Computed values

formula  space group  method  remark  result
Sc<sub>3</sub>YO<sub>6</sub>  R-3  AM05  -  volume of the unit cell (hexagonal axes) 758.3 Å³; number of formula units Z 6
TiTaCo<sub>2</sub>Si<sub>2</sub>  Pmn2<sub>1</sub>  PBEsol  -  volume of the unit cell 153.1 Å³; number of formula units Z 2
Zr<sub>2</sub>Ta<sub>2</sub>CN  P2/m  PBEsol  -  volume of the unit cell 88.10 Å³; number of formula units Z 1
MnAl<sub>2</sub>TiO<sub>6</sub>  R3  HISS  not the ground state  volume of the unit cell (hexagonal axes, Z = 3) 281.7 Å³; volume per atom 9.391 Å³
V<sub>3</sub>Mo<sub>3</sub>Te<sub>2</sub>Se<sub>10</sub>  P31m  r2SCAN  -  volume of the unit cell (Z = 1) 408.8 Å³
Fr2PdF6  Fm-3m  HSE06  -  volume of the unit cell 807.0 Å³; number of atoms in the cell 36; volume per atom 22.42 Å³
InCuSe  Cmme  SevenNet-l3i5 (machine-learned potential)  -  volume of the unit cell (12 atoms) 385.6 Å³
SrCa3O4  R-3m  PBEsol  -  volume of the unit cell (hexagonal axes) 344.0 Å³; number of formula units Z 3; volume per atom 14.34 Å³
Cu<sub>4</sub>Zn<sub>2</sub>Al  I4/mmm  PBEsol  -  volume of the unit cell (Z = 2) 188.1 Å³
Nd<sub>2</sub>PtCu  Amm2  PBEsol  -  volume of the unit cell 178.7 Å³; number of formula units Z 2; volume per atom 22.34 Å³
HfTiSe<sub>4</sub>  C2/m  r2SCAN+rVV10  -  volume of the unit cell 284.4 Å³; number of formula units Z 2; volume per atom 23.70 Å³
CuAl  P4/mmm  LDA  -  volume of the unit cell 25.28 Å³; number of atoms in the cell 2
Ta<sub>3</sub>WOs  I4mm  r2SCAN  -  volume of the unit cell 166.5 Å³; number of atoms in the cell 10; volume per atom 16.65 Å³
Sr<sub>2</sub>CoSe<sub>4</sub>  P4/nmm  r2SCAN  -  volume of the unit cell 417.9 Å³; number of formula units Z 2
La<sub>7</sub>SbO<sub>12</sub>  R-3  r2SCAN+rVV10  -  volume of the unit cell (hexagonal axes) 1076 Å³; number of atoms in the cell 60
baddeleyite titanium(IV) oxide  -  MACE-MPA-0 (machine-learned potential)  -  volume of the unit cell (Z = 4) 119.6 Å³
PbSi<sub>3</sub>C<sub>3</sub>Sn  P3m1  PBEsol  -  volume of the unit cell (8 atoms) 126.3 Å³; volume per atom 15.79 Å³
Sb<sub>2</sub>S<sub>6</sub>O<sub>21</sub>  P-1  HSE06+D3  -  volume of the unit cell (58 atoms) 774.9 Å³
Pb2STe  P3m1  PBEsol  -  volume of the unit cell 119.6 Å³; number of formula units Z 1; volume per atom 29.91 Å³
AgGaTe<sub>2</sub> (silver gallium ditelluride)  I-42d  PBEsol  -  volume of the unit cell 477.4 Å³; number of formula units Z 4
HfTa<sub>2</sub>Si<sub>2</sub>C<sub>5</sub>  R3m  r2SCAN  -  volume of the unit cell (hexagonal axes, Z = 3) 389.8 Å³; volume per atom 12.99 Å³
CS<sub>14</sub>  R-3m  r2SCAN+D3(BJ)  -  volume of the unit cell (hexagonal axes, 45 atoms) 1142 Å³
K<sub>2</sub>AgNbO<sub>4</sub>  I-4  PBEsol  -  volume of the unit cell 302.3 Å³; number of atoms in the cell 16
LiZr<sub>2</sub>Tc  P4/mmm  r2SCAN  -  volume of the unit cell 75.52 Å³; number of atoms in the cell 4
MgFePd<sub>6</sub>  Cmmm  r2SCAN  -  volume of the unit cell (Z = 4) 474.1 Å³
ScCo<sub>2</sub>CP  Cmcm  r2SCAN  -  volume of the unit cell (Z = 4) 230.8 Å³; volume per atom 11.54 Å³
stannite-type AZTS  -  PET-MAD-S 1.6 (machine-learned potential)  -  volume of the unit cell 367.2 Å³; number of atoms in the cell 16; volume per atom 22.95 Å³
TlSbSe<sub>2</sub>  P2<sub>1</sub>/m  r2SCAN+rVV10  -  volume of the unit cell 224.8 Å³; number of formula units Z 2
Zr<sub>3</sub>SnO<sub>8</sub>  P-43m  r2SCAN  -  volume of the unit cell 134.9 Å³; number of atoms in the cell 12
Au9InSb2  P-3m1  HSE06  -  volume of the unit cell (Z = 1) 229.7 Å³
pyrite-type platinic oxide  -  MS2  -  volume of the unit cell (12 atoms) 119.3 Å³; volume per atom 9.942 Å³
Na<sub>2</sub>LiMoF<sub>6</sub>  Fm-3m  HISS  -  volume of the unit cell (40 atoms) 509.5 Å³; volume per atom 12.74 Å³